Task: estimate the r²SCAN result for Tb2FeC4 (space group Ibam) (remark: 4f moments left out).
Answer: largest atomic magnetic moment 0.60 μ_B, magnetization 0.00 T, absolute value of the spin polarization at E_F 0.00 % and min(E_non-FM) − E_FM -147 meV per magnetic atom